Simulation summary

HSE06 gives the (10-10) facet of BaNiGe$_{2}$ (barium nickel germanide) (R-3m) (thickness t = 11.7 Å) (remark: doubtful: it includes the strain energy of another functional's geometry) a specific surface energy of 0.9 J/m².